First-principles data

TaCoNiRh [Pmmm] was studied in r²SCAN, where its net magnetization equals 0.22 μB/atom. Sr₄Ti₃NbO₁₂ [Im3̄m] was studied in r2SCAN+U, where its net magnetization equals 0.00 μB/atom.